DFT results

According to HSE06, Ge on Ga's site next to interstitial H in wurtzite GaN in P63mc (remark: shallow levels aren't counted) has a most positive stable net charge of 2 e and a lowest stable charge state of 0 e.